Compound; Symmetry; Method; Bulk elastic modulus [GPa]
TiW4; C2/m; r2SCAN; 269
tetragonal cesium copper oxide CsCuO; No. 139; r2SCAN; 27
Mg2Ge2P3Sb; C2; PBEsol; 60
orthorhombic iridium gold boride Ir4Au2B3; No. 38; r2SCAN; 249